Calculated properties

crystal  space group  case  functional  remark  result  expt.
orthorhombic IrI2F2  Cmmm  -  r2SCAN+rVV10  -  energy above the ground-state hull 0.0 meV atom⁻¹; cohesion energy 3.42 eV atom⁻¹; DOS at E_F 0.26 per eV per atom; unenhanced Sommerfeld coefficient γ 3.10 mJ/(mol K²); volumetric mass density 8.04 g/cm^3; formation energy with SOC -0.963 eV atom⁻¹  -
rhombohedral Bi10Te3  R-3m  -  r2SCAN+rVV10  -  heat capacity at 50 K and constant volume 218 J/(mol K); heat capacity at 100 K and constant volume 290 J/(mol K); heat capacity at 200 K and constant volume 315 J/(mol K); heat capacity at 298 K and constant volume 320 J/(mol K); heat capacity at 600 K and constant volume 324 J/(mol K); heat capacity at 1000 K and constant volume 324 J/(mol K)  -
Pr2ThS5  Pnma  -  r²SCAN  -  heat capacity at 50 K and constant volume 53.6 J/(mol K); heat capacity at 100 K and constant volume 118.4 J/(mol K); heat capacity at 200 K and constant volume 170.4 J/(mol K); heat capacity at 298 K and constant volume 185.6 J/(mol K); heat capacity at 600 K and constant volume 196.0 J/(mol K); heat capacity at 1000 K and constant volume 198.4 J/(mol K)  -
tetragonal TiHfSi2O8  I-4m2  -  r²SCAN  -  mean linear expansion coefficient α at 300 K 3.514 ppm/K; Grüneisen parameter at 300 K 0.937; heat capacity at constant pressure (300 K) 198.7 J/(mol K); entropy at 298.15 K 169.8 J/(mol K)  -
trigonal CuIr2  P-3m1  -  r²SCAN  -  energy above the ground-state hull 63 meV atom⁻¹; cohesion energy 5.98 eV atom⁻¹; DOS at E_F 0.69 per eV per atom; unenhanced Sommerfeld coefficient γ 4.89 mJ/(mol K²); volumetric mass density 18.38 g/cm^3; formation energy with SOC 0.055 eV atom⁻¹  -
Ag3CdCl6  P21/c  -  r²SCAN  -  energy above the ground-state hull 39 meV atom⁻¹; cohesion energy 2.56 eV atom⁻¹; DOS at E_F 0.47 per eV per atom; unenhanced Sommerfeld coefficient γ 11.2 mJ/(mol K²); volumetric mass density 4.67 g/cm^3  -
amorphous Fe53Co34Zr13 alloy  -  -  r²SCAN  a learned potential made the glass; some cells are partly ordered  phonon entropy S_ph (T = 300 K) 3.72 k_B per atom; zero point energy E_ZP 34.8 meV atom⁻¹  -
rhombohedral Rh3Ca2As  R-3m  -  r²SCAN  -  energy above the ground-state hull 0.0 meV atom⁻¹; cohesion energy 4.63 eV atom⁻¹; DOS at E_F 0.48 per eV per atom; unenhanced Sommerfeld coefficient γ 6.84 mJ/(mol K²); volumetric mass density 7.34 g/cm^3  -
cubic In8AuAg3  Pm-3m  -  PET-OMAD-S (machine-learned potential)  -  mean linear expansion coefficient α at 300 K 23.89 ppm/K; Grüneisen parameter at 300 K 2.455; heat capacity at constant pressure (300 K) 309.1 J/(mol K); entropy at 298.15 K 575.0 J/(mol K)  -
cubic In2RhLi  Fm-3m  -  r²SCAN  -  energy above the ground-state hull 0.0 meV atom⁻¹; cohesion energy 3.45 eV atom⁻¹; DOS at E_F 0.35 per eV per atom; unenhanced Sommerfeld coefficient γ 3.28 mJ/(mol K²); volumetric mass density 8.35 g/cm^3  -
CoHf2O5  Cmc21  -  PET-OMat, harmonic, at constant volume, on a structure that the potential relaxed and DFT didn't  -  harmonic phonon heat capacity at 298 K calculated with a machine-learned potential 155.2 J/(mol K)  -
monoclinic NiCu2Te3  P2_1/m  -  r2SCAN+rVV10  -  energy above the ground-state hull 79 meV atom⁻¹; cohesion energy 3.52 eV atom⁻¹; DOS at E_F 0.65 per eV per atom; unenhanced Sommerfeld coefficient γ 9.24 mJ/(mol K²); volumetric mass density 7.33 g/cm^3; formation energy with SOC -0.074 eV atom⁻¹  -
monoclinic Sc6CN2  C2/m  -  r2SCAN, harmonic  -  r2SCAN ratio of the top to the bottom of the first phonon gap (1 if gapless) 1.12; E_ZPE (r2SCAN) 57.2 meV atom⁻¹; vibrational entropy S_vib at 298 K (r2SCAN) 177.3 J/(mol K)  -
monoclinic NiCu5Co4  P2/m  -  PBEsol+DMFT  -  electronic specific heat coefficient 176.5 mJ/(mol K²)  -
hexagonal Ga3IrEu2  P6_3/mmc  -  r²SCAN  -  vibrational entropy at 50 K 34.2 J/(mol K); vibrational entropy at 100 K 98.4 J/(mol K); vibrational entropy at 200 K 189.0 J/(mol K); vibrational entropy at 298 K 245.4 J/(mol K); vibrational entropy at 600 K 348.6 J/(mol K); vibrational entropy at 1000 K 424.8 J/(mol K)  -
rhombohedral CoNiLa2O6  R-3  -  r2SCAN+U  -  heat capacity at 50 K and constant volume 32 J/(mol K); heat capacity at 100 K and constant volume 87 J/(mol K); heat capacity at 200 K and constant volume 164 J/(mol K); heat capacity at 298 K and constant volume 202 J/(mol K); heat capacity at 600 K and constant volume 235 J/(mol K); heat capacity at 1000 K and constant volume 244 J/(mol K)  -
amorphous 46.3ZrO2·28.2TiO2·13La2O3·12.4SrO  -  -  r2SCAN+rVV10  a learned potential made the glass  phonon entropy S_ph (T = 300 K) 2.50 k_B per atom; zero point energy E_ZP 64.4 meV atom⁻¹  -
tetragonal PtAc2RaO5  P4/mbm  -  r²SCAN  -  heat capacity at 50 K and constant volume 62.1 J/(mol K); heat capacity at 100 K and constant volume 117.0 J/(mol K); heat capacity at 200 K and constant volume 171.0 J/(mol K); heat capacity at 298 K and constant volume 194.4 J/(mol K); heat capacity at 600 K and constant volume 215.1 J/(mol K); heat capacity at 1000 K and constant volume 221.4 J/(mol K)  -
wurtzite AlN  P63mc  -  r²SCAN  -  heat capacity at 50 K and constant volume 0.8 J/(mol K); heat capacity at 100 K and constant volume 5.6 J/(mol K); heat capacity at 200 K and constant volume 19.0 J/(mol K); heat capacity at 298 K and constant volume 29.6 J/(mol K); heat capacity at 600 K and constant volume 43.0 J/(mol K); heat capacity at 1000 K and constant volume 47.2 J/(mol K)  heat capacity 30.4 J/(mol K) (ceramic, 98-99.8% purity)
inverse weberite MnFeF5·2H2O  -  -  r2SCAN+U  -  heat capacity at 50 K and constant volume 44 J/(mol K); heat capacity at 100 K and constant volume 105 J/(mol K); heat capacity at 200 K and constant volume 185 J/(mol K); heat capacity at 298 K and constant volume 224 J/(mol K); heat capacity at 600 K and constant volume 264 J/(mol K); heat capacity at 1000 K and constant volume 285 J/(mol K)  -
MnP-type PdSi  Pnma  -2.4% uniaxial strain along [001]  PBEsol+DMFT  -  electronic specific heat coefficient 0.982 mJ/(mol K²)  -
tetragonal Ni2Pd9Te  P4/mmm  -  PBEsol+DMFT  -  electronic specific heat coefficient 43.28 mJ/(mol K²)  -
cubic CuCOPF6  P2_13  -  a learned potential, harmonic, at constant volume, without any electrons' part, on a structure that the potential relaxed and DFT didn't  -  harmonic phonon heat capacity at 298 K calculated with a machine-learned potential 179 J/(mol K)  -
tetragonal ordered MnGa0.5Al0.5  P4/mmm  -  r²SCAN  -  energy above the ground-state hull 0.0 meV atom⁻¹; cohesion energy 3.51 eV atom⁻¹; DOS at E_F 0.33 per eV per atom; unenhanced Sommerfeld coefficient γ 1.58 mJ/(mol K²); volumetric mass density 6.14 g/cm^3  -
tetragonal AuAg5Ba8  I-4  -  r²SCAN  -  energy above the ground-state hull 39 meV atom⁻¹; cohesion energy 2.71 eV atom⁻¹; DOS at E_F 0.99 per eV per atom; unenhanced Sommerfeld coefficient γ 32.8 mJ/(mol K²); volumetric mass density 5.58 g/cm^3; formation energy with SOC -0.275 eV atom⁻¹  -
a-C56H44 (2.476 g/cm3)  -  -  r2SCAN+rVV10  a learned potential made the glass; the glass is under strong stress  phonon entropy S_ph (T = 300 K) 0.370 k_B per atom; zero point energy E_ZP 249 meV atom⁻¹  -
tetragonal GaAu5Ag  P4/mmm  -  r²SCAN  -  energy above the ground-state hull 13 meV atom⁻¹; cohesion energy 3.35 eV atom⁻¹; DOS at E_F 0.29 per eV per atom; unenhanced Sommerfeld coefficient γ 4.76 mJ/(mol K²); volumetric mass density 15.33 g/cm^3; formation energy with SOC -0.086 eV atom⁻¹  -
tetragonal Au5AgSb  P4/mmm  -  r²SCAN  -  energy above the ground-state hull 80 meV atom⁻¹; cohesion energy 3.19 eV atom⁻¹; DOS at E_F 0.39 per eV per atom; unenhanced Sommerfeld coefficient γ 6.44 mJ/(mol K²); volumetric mass density 14.67 g/cm^3; formation energy with SOC 0.038 eV atom⁻¹  -
Ca2InTaO6  P21/c  -  r²SCAN  -  heat capacity at 50 K and constant volume 29 J/(mol K); heat capacity at 100 K and constant volume 86 J/(mol K); heat capacity at 200 K and constant volume 161 J/(mol K); heat capacity at 298 K and constant volume 198 J/(mol K); heat capacity at 600 K and constant volume 234 J/(mol K); heat capacity at 1000 K and constant volume 243 J/(mol K)  -
orthorhombic Ga2NiSc  Cmcm  (001) surface plane, 9.6-Å-thick slab  PBEsol+DMFT  -  electronic specific heat coefficient 6.860 mJ/(mol K²)  -
monoclinic Sn4VSe10  C2/m  isolated sheet, 1-layer  PBEsol+DMFT  -  electronic specific heat coefficient 41.50 mJ/(mol K²)  -
Sr2Rh2Si  C2/c  -  r²SCAN  -  energy above the ground-state hull 11 meV atom⁻¹; cohesion energy 4.46 eV atom⁻¹; DOS at E_F 0.53 per eV per atom; unenhanced Sommerfeld coefficient γ 6.25 mJ/(mol K²); volumetric mass density 6.00 g/cm^3  -